Calculated properties

Within r²SCAN+D3(BJ), Sn2TeSe2S4 [C2] is found to have a mean bond length at the S site for 3-fold coordination of 2.615 Å and a mean bond length at the Se site for 3-fold coordination of 2.730 Å.